Computed values

monoclinic Cr₃NaO₈ (#12)
functional: r2SCAN+U with the gap of HSE06, with independent particles
extinction coefficient k of the film at 193 nm: 1.09
film refractive index at 193 nm: 1.88

orthorhombic Co₂In₂Mn (#71)
functional: r2SCAN, with independent particles
extinction coefficient k of the film at 193 nm: 2.26
film refractive index at 193 nm: 1.31
thickness for OD 3 at 193 nm: 49 nm

tetragonal Mg₃Se₄ (#113)
functional: r2SCAN+rVV10 with the gap of HSE06, with independent particles
extinction coefficient k of the film at 193 nm: 1.74
film refractive index at 193 nm: 2.48

orthorhombic AsTeTi (#71)
functional: r2SCAN+rVV10, with independent particles
extinction coefficient k of the film at 193 nm: 1.86
film refractive index at 193 nm: 1.43
thickness for OD 3 at 193 nm: 59 nm